## Sr8Bi4OF2 (101) [I4/mmm], a half layer of SrO termination above Sr, from the bulk band edges
HSE06 results
conduction band minimum below the vacuum level: 1.4 eV

## KLiTl2O2 [Cm]
HSE06 results
ΔHf: -1.0 eV atom⁻¹

## Er8CoGa3 [P63mc]
r²SCAN results
size of the Ga NMR quadrupolar coupling CQ: 14.5 MHz
highest ν_NQR(Ga): 7.70 MHz

## In2SbTe [P4/mmm]
HSE06 results
cell volume per atom: 29 Å³/atom

## GaUCl6 [C2/m]
r²SCAN+rVV10 results
electron effective mass along [001]: 3.5 m₀

## Mo2WGa3O12 [C2/m]
PBEsol results
cell volume per atom: 11 Å³/atom

## C12H14N2O2S4 [P21/c]
r²SCAN+rVV10 results
C 2p PDOS per atom integrated over occupied states: 2.7
C 2p-band center vs. VBM (occupied states): -5.34 eV
H 1s PDOS per atom integrated over occupied states: 0.7
H 1s-band center vs. VBM (occupied states): -5.08 eV
O 2p PDOS per atom integrated over occupied states: 4.6
O 2p-band center vs. VBM (occupied states): -3.88 eV

## Y5RhIn4 [P4/mmm]
r²SCAN results
Vzz(Rh): 1.90 ×10²¹ V/m²
asymmetry parameter of the electric field gradient at Rh: 0.00